| crystal | space group | method | result |
|---|---|---|---|
| Bi2Se | P-3m1 | r2SCAN+rVV10 | imaginary part of the interband dielectric function at 3 eV 18; imaginary part of the interband dielectric function at 5 eV 3.7 |
| TiGe | Cmcm | r2SCAN | imaginary part of the interband dielectric function at 3 eV 11; imaginary part of the interband dielectric function at 5 eV 16 |
| Ti₂MnFeIr₂Al₂ | P-4m2, #115 | r2SCAN | imaginary part of the interband dielectric function at 0.5 eV 40; imaginary part of the interband dielectric function at 0.75 eV 40; imaginary part of the interband dielectric function at 1 eV 26; imaginary part of the interband dielectric function at 1.25 eV 19; imaginary part of the interband dielectric function at 1.5 eV 17; imaginary part of the interband dielectric function at 2 eV 18 |
| Er₂Ni₂Ga | Immm, #71 | r2SCAN | imaginary part of the interband dielectric function at 3 eV 13; imaginary part of the interband dielectric function at 5 eV 7.0 |
| Sr₂MgIr₄Ga₃ | P-4m2, #115 | r2SCAN | imaginary part of the interband dielectric function at 0.5 eV 64; imaginary part of the interband dielectric function at 0.75 eV 42; imaginary part of the interband dielectric function at 1 eV 31; imaginary part of the interband dielectric function at 1.25 eV 23; imaginary part of the interband dielectric function at 1.5 eV 23; imaginary part of the interband dielectric function at 2 eV 21 |
| CeSmN₂ | R-3m, #166 | r2SCAN | imaginary part of the interband dielectric function at 3 eV 5.2; imaginary part of the interband dielectric function at 5 eV 3.5 |
| La2In3Al2 | C2/m | r2SCAN | imaginary part of the interband dielectric function at 3 eV 15; imaginary part of the interband dielectric function at 5 eV 7.0 |
| SrIn2Sn | P21/m | r2SCAN | imaginary part of the interband dielectric function at 0.5 eV 60; imaginary part of the interband dielectric function at 0.75 eV 34; imaginary part of the interband dielectric function at 1 eV 26; imaginary part of the interband dielectric function at 1.25 eV 26; imaginary part of the interband dielectric function at 1.5 eV 26; imaginary part of the interband dielectric function at 2 eV 26 |